Calculated properties

Q: What does r2SCAN meta-GGA give for V₆Co₅Ir (space group #71)?
A: The volume of the unit cell (24 atoms) is 297.0 Å³ and the volume per atom is 12.38 Å³.

Task: estimate the EAM (force field) result for nickel trialuminide (space group #166) (remark: doubtful: it relaxed to a cell whose proportions differ from the given one's by over 8%).
Answer: volume of the unit cell (hexagonal axes) 184.2 Å³, number of atoms in the cell 12 and volume per atom 15.35 Å³

Task: estimate the GGA-PBEsol result for Ni₄GeSi (space group #123).
Answer: volume of the unit cell 75.40 Å³ and number of formula units Z 1

Task: estimate the r2SCAN meta-GGA result for ScTi₂Pd₃ (space group #65).
Answer: volume of the unit cell (24 atoms) 396.5 Å³

Q: What does GGA-PBEsol give for Hf₂N₂Se (space group #194)?
A: The volume of the unit cell (10 atoms) is 146.9 Å³.

Task: estimate the GGA-PBEsol result for Mg₂Pb₃Se₃S₂ (space group #44).
Answer: volume of the unit cell (Z = 2) 486.4 Å³

Q: What does r2SCAN meta-GGA give for BiTcO4F (space group C2/m)?
A: The volume of the unit cell (28 atoms) is 477.1 Å³ and the volume per atom is 17.04 Å³.

Q: What does r²SCAN+U give for GdTiMoO₆ (space group #11)?
A: The volume of the unit cell (Z = 4) is 426.6 Å³.

Task: estimate the SevenNet-l3i5 (machine-learned potential) result for TaMo₂WN₂ (space group #99).
Answer: volume of the unit cell 74.42 Å³ and number of atoms in the cell 6

Q: What does r2SCAN meta-GGA give for Cr₂MnGe (space group #129)?
A: The volume of the unit cell (8 atoms) is 113.8 Å³.

Q: What does vdW-DF-cx give for HfAg (space group #51)?
A: The volume of the unit cell (Z = 2) is 74.89 Å³ and the volume per atom is 18.72 Å³.

Q: What does HSE06 hybrid DFT give for ordered Sn₀.₂₅Ge₀.₁₂₅Si₀.₆₂₅ (space group #44)?
A: The volume of the unit cell is 762.7 Å³ and the number of atoms in the cell is 32.

Q: What does GGA-PBE give for MnFe₂Co (space group #166) (remark: doubtful)?
A: The volume of the unit cell (hexagonal axes, Z = 3) is 131.7 Å³.

Q: What does r²SCAN+U+rVV10 give for C4H10CoKN2O7 (space group P2/c)?
A: The volume of the unit cell is 476.5 Å³ and the number of formula units Z is 2.

Q: What does GGA-PBEsol give for AgInSn (space group C2/m)?
A: The volume of the unit cell (12 atoms) is 289.0 Å³ and the volume per atom is 24.08 Å³.

Q: What does rev-vdW-DF2 give for LiGeBiTe₃ (space group #156)?
A: The volume of the unit cell (6 atoms) is 177.9 Å³.